First-principles data

Calculations on BaBe3O4 in P-62c with r2SCAN yield a theoretical density of 4.39 g/cm^3 and a cohesive energy E_c of 6.04 eV/atom. Calculations on Fe5BSi2 in I4/mcm with PET-OMat-S (machine-learned potential) yield an enthalpy of formation of -0.34 eV/atom.